Calculated properties

According to r2SCAN meta-GGA, dilute substitutional oxygen on the boron site in AlB2-type MgB2 (space group P6/mmm) has a solution energy at the solubility limit of 3.90 eV, a solute relaxation volume of 1.5 Å³ per solute atom and a strongest solute–vacancy binding energy among neighboring sites of 1.27 eV.
According to r²SCAN+rVV10, Zr at infinite dilution in SrPdBi (space group Pnma) (remark: it replaces Sr) has a solution energy at the solubility limit of 1.41 eV and a solute relaxation volume of -8.5 Å³ per solute atom.